Simulation summary

IrWO4 (space group I41md) | PET-OMat-S (machine-learned potential) | unit-cell volume: 276.8 Å³ | number of formula units Z: 4
Rh4O3 (space group No. 13) | r2SCAN meta-GGA | unit-cell volume: 798.7 Å³ | number of formula units Z: 10 | volume per atom: 11.41 Å³